Calculated properties

cubic KBH4 (space group F-43m) was studied in r²SCAN+rVV10, where its magnetic moment per atom equals 0.0 μB per atom.
Within r2SCAN meta-GGA, Al3TiScC4 (space group #186) is found to have a magnetic moment per atom of 0.0 μB per atom.
ordered ReSe1.5S0.5 (space group #2) was studied in r²SCAN+rVV10, where its magnetic moment per atom equals 0.0 μB per atom.
Within r2SCAN meta-GGA, Cu4CsSe3 (space group #123) is found to have a magnetic moment per atom of 0.0 μB per atom.
Rb4Bi5Se10 (space group P-1) was studied in r²SCAN+rVV10, where its magnetic moment per atom equals 0.0 μB per atom.
Within r2SCAN meta-GGA, SrNiC2 (space group Amm2) is found to have a magnetic moment per atom of 0.0 μB per atom.
ZnCaSrN2 (space group #107) was studied in r²SCANh, where its magnetic moment per atom equals 0.0 μB per atom.
AgI2 (space group P-3m1) was studied in r²SCAN+rVV10, where its magnetic moment per atom equals 0.0 μB per atom.
Within r2SCAN meta-GGA, FeHfNaH6 (space group #216) is found to have a magnetic moment per atom of 0.0 μB per atom.
BaAg2KTe4 (space group #107) was studied in r2SCAN meta-GGA, where its magnetic moment per atom equals 0.0 μB per atom.
Within r2SCAN meta-GGA, HgPt2Ra2 (space group #71) is found to have a magnetic moment per atom of 0.0 μB per atom.
Within r²SCAN+rVV10, GaAcO3 (space group #8) is found to have a magnetic moment per atom of 0.0 μB per atom.
Tl2MnReCl6 (space group I4/m) was studied in r²SCAN+rVV10 (remark: the magnetic order is undecided), where its magnetic moment per atom equals 0.6 μB per atom.
Within r2SCAN meta-GGA, CaBr2O4 (space group #70) is found to have a magnetic moment per atom of 0.0 μB per atom.
Within HSE06 hybrid DFT, LiNbO3-type zinc metatitanate (space group #161) is found to have a magnetic moment per atom of 0.0 μB per atom.
NbZrCaN3 (space group #156) was studied in r2SCAN meta-GGA, where its magnetic moment per atom equals 0.0 μB per atom.
Within r2SCAN meta-GGA, Cd3Ca2GeP2 (space group #194) is found to have a magnetic moment per atom of 0.0 μB per atom.
cobalt metaborate (CoB2O4) (space group #15) was studied in r2SCAN meta-GGA, where its magnetic moment per atom equals 0.0 μB per atom.
Within DFT (PBEsol), OsV14Sb (space group #221) is found to have a magnetic moment per atom of 0.0 μB per atom.
Within r2SCAN meta-GGA, Zn8Ni9Lu2 (space group #166) is found to have a magnetic moment per atom of 0.0 μB per atom.
Within r2SCAN meta-GGA, SnZnK2Se4 (space group #82) is found to have a magnetic moment per atom of 0.0 μB per atom.
WZrO5 (space group #63) was studied in DFT (PBE), where its magnetic moment per atom equals 0.0 μB per atom.
ThPbF6 (space group #187) was studied in r2SCAN meta-GGA, where its magnetic moment per atom equals 0.0 μB per atom.
Within r2SCAN meta-GGA, SrCaPd (space group Pnma) is found to have a magnetic moment per atom of 0.0 μB per atom.